Computed values

Crystal	Symmetry	System	Method	Cutoff frequency for 50% of the phonon heat transport in 100 nm grains [cm-1]	Cutoff frequency for 90% of the phonon heat transport in 100 nm grains [cm-1]
HfLa$_{2}$SrO$_{6}$	R3, #146	T = 600 K	r2SCAN	52	148
Ta4Ir5Sb5	I-4	at 600 K	r2SCAN	63	133
cementite-type tricobalt carbide	-	T = 300 K	r2SCAN	100	204
Lu5Y3O12	I212121	at 600 K	r2SCAN	61	117
Ta$_{2}$BaK$_{2}$O$_{7}$	I4/mmm, #139	T = 300 K	r2SCAN	108	345
Pr$_{3}$Si$_{2}$S$_{8}$I	C2/c, #15	T = 300 K	r2SCAN	40	149
MnOF	P41212	at 300 K	r²SCAN+U	117	253
WGa$_{2}$MnO$_{8}$	Cmmm, #65	T = 300 K	r²SCAN+U	130	348
Co$_{3}$Rb$_{2}$S$_{4}$	Ibam, #72	T = 300 K	r2SCAN	53	131
Zn$_{2}$Ge$_{2}$AsP$_{3}$	C2, #5	T = 600 K	r2SCAN	70	151
RuSi$_{4}$P$_{4}$	P1, #1	T = 600 K	r2SCAN	119	211
orthorhombic copper(II) tantalate	Pmmm, #47	T = 300 K	r2SCAN	79	166
lithium decahydrodecaborate	P6$_{4}$22, #181	T = 300 K	r2SCAN	53	91
A-site-ordered spinel Cr$_{4}$FeLiO$_{8}$	-	T = 300 K	r²SCAN+U	122	255
CoGeTeO$_{6}$	P-31c, #163	T = 300 K	r²SCAN+U	105	279
ordered SnSe$_{1.5}$S$_{0.5}$	Pm, #6	T = 600 K	r²SCAN+rVV10	61	110
Mg2CoF6	R3	at 300 K	r²SCAN+U	82	221
PdNa$_{2}$F$_{4}$	P2$_{1}$/c, #14	T = 300 K	r2SCAN	54	172
LiB$_{13}$C$_{2}$	Imma, #74	T = 600 K	r2SCAN	206	617
MnZnBaSe$_{3}$	Cmcm, #63	T = 300 K	r²SCAN+rVV10	59	124
scandium sesquiselenide	C2/c, #15	T = 600 K	r2SCAN	57	156
Sc$_{2}$MnNiO$_{6}$	P2$_{1}$/c, #14	T = 300 K	r²SCAN+U	105	321
SnCr$_{4}$S$_{8}$	F-43m, #216	T = 600 K	r2SCAN	67	141
CoTa2O6	P42/mnm	at 600 K	r²SCAN+U	91	320
PtBaF	R-3m, #166	T = 600 K	r2SCAN	54	108
dibarium germanate	Pnma, #62	T = 300 K	r2SCAN	43	180
half-Heusler BiCoZr	-	T = 600 K	r2SCAN	81	175